When Mn2PtGe (P4/mmm, no. 123) (-2.4% uniaxial strain along [100]) is calculated with SevenNet-0 (machine-learned potential), the E(ε) − E(0) is 1.831 meV atom⁻¹ and the σ_uniaxial (tensile > 0) is -1.613 GPa.